Computed values

## tetragonal CaCu₂SiS₄ in I4̄2m, No. 121
PBEsol+U+D4 results
unit cell volume: 302.1 Å³
number of formula units Z: 2

## rhombohedral Ba₂PdCu in R3m, No. 160
DFT (r2SCAN) results
unit cell volume (hexagonal axes): 445.1 Å³
number of atoms in the cell: 12
volume per atom: 37.09 Å³

## monoclinic SnMoS₄ in Cm, No. 8
optB86b-vdW results
unit cell volume: 240.8 Å³
number of atoms in the cell: 12

## In8TeS3Se4 in P3m1
SevenNet-0+D3(BJ) (machine-learned potential) results
unit cell volume: 462.7 Å³
number of formula units Z: 1

## Y4As3S in Cmmm
DFT (PBEsol) results
unit cell volume: 367.1 Å³
number of atoms in the cell: 16
volume per atom: 22.94 Å³

## monoclinic YAgSSe in P2₁, No. 4
hybrid DFT (HSE06) results
unit cell volume: 186.0 Å³
number of formula units Z: 2

## C2H8ClN5O in P-1
rVV10 results
unit cell volume: 322.6 Å³
number of formula units Z: 2

## rhombohedral MnONH in R3m, No. 160
r2SCAN+rVV10 results
unit cell volume (hexagonal axes, 12 atoms): 104.0 Å³